DFT results

[DFT (r2SCAN)] monoclinic La7Fe4C9 (lanthanum iron carbide) in C2/m, monoclinic: shear modulus = 44.6 GPa, Young's modulus = 115 GPa, Poisson ratio = 0.29, density = 6.34 g/cm³, hydrostatic bulk modulus = 92.5 GPa, universal anisotropy index = 1.4
[DFT (r2SCAN)] tetragonal intermetallic Tb2Pd2In in P4/mbm, tetragonal: root mean square Fermi speed = 0.49 ×10⁶ m/s, coupling weighted logarithmic mean phonon energy = 9.4 meV, coupling weighted root mean square phonon energy = 11 meV, lambda times mean square phonon energy = 47 meV², phonon energy below which half of lambda lies = 9.8 meV, highest phonon energy = 20 meV
[DFT (r2SCAN)] hexagonal zirconium thallium carbide in P63/mmc, hexagonal: highest phonon frequency = 576 cm-1, mean phonon frequency = 248 cm-1, Debye temperature of the mean phonon frequency = 476 K, widest phonon gap = 216 cm-1, zero point energy = 46.2 meV/atom, isochoric specific heat at 298 K = 0.215 J/(g K)
[DFT (r2SCAN)] hexagonal intermetallic CaY2Au6 in P6/mmm, hexagonal: colour CIELAB (L*) = 81, colour CIELAB (a*) = -5, colour CIELAB (b*) = 16, colour CIELAB (C*) = 17
[DFT (r2SCAN)] BaPtTeS6 in P-31m: energy of formation = -0.45 eV per atom
[DFT (r2SCAN)] rhombohedral K2CdTe2O6 in R-3m, rhombohedral: electrons per atom (filled shells, K 3p) = 6.0, band centre from the valence band top (filled shells, K 3p) = -11.73 eV, electrons per atom (filled shells, Cd 4d) = 9.9, band centre from the valence band top (filled shells, Cd 4d) = -6.05 eV, electrons per atom (filled shells, Te 5s) = 1.2, band centre from the valence band top (filled shells, Te 5s) = -7.79 eV
[r²SCAN+rVV10] orthorhombic Na2PdBr5 (sodium palladium bromide) in Cmcm, orthorhombic: nearest neighbours (Pd–Br) = 2.45 Å, nearest neighbours (Na–Br) = 2.81 Å
[DFT (r2SCAN)] YTaCo in P4/nmm: colour CIELAB (L*) = 75, colour CIELAB (a*) = 6, colour CIELAB (b*) = -3, colour CIELAB (C*) = 7
[r²SCAN+rVV10] Li3YAc2Se6 in C2/m: electron density of states mass = 1.0 m_e, effective density of conduction states at 300 K = 2.7e+19 per cm³, distance to the next conduction band = 0.15 eV, hole mass = 0.70 m_e, hole density of states mass = 1.9 m_e, effective density of valence states at 300 K = 6.7e+19 per cm³
[DFT (r2SCAN)] tetragonal ZrHf2N (zirconium hafnium nitride) in P4/nmm, tetragonal: bulk modulus = 145 GPa
[r²SCAN+rVV10] orthorhombic Pt3Ge2(100) grown on orthorhombic MgGeN2(100): shortest distance across = 1.85 Å, interface dipole = 0.567 eV
[PET-OMAD-S (machine-learned potential)] monoclinic Ag3TlGa2Se6 (silver thallium gallium selenide) in C2/m, monoclinic: lowest optical phonon at the zone centre (negative if imaginary) = 46.75 cm⁻¹
[r²SCAN+rVV10] ZnInAsTe in Cc: density = 5.65 g/cm³, energy above competing phases = 28 meV/atom, cohesive energy = 2.89 eV/atom
[r²SCAN+rVV10] monoclinic InRb3OS2 in C2/m, monoclinic: energy of formation = -1.39 eV per atom
[DFT (r2SCAN)] orthorhombic NH4LiBeF4 in Pna21, orthorhombic: electron density of states mass = 0.65 m_e, effective density of conduction states at 300 K = 1.3e+19 per cm³, distance to the next conduction band = 1.28 eV, hole mass = 19 m_e, hole density of states mass = 15 m_e, effective density of valence states at 300 K = 1.5e+21 per cm³
[r²SCAN+rVV10 with HSE06 band edges] cubic Rb2O(100) on rhombohedral NaTlO2(10-14): valence offset (film less substrate) = 1.23 eV, conduction offset (film less substrate) = 2.15 eV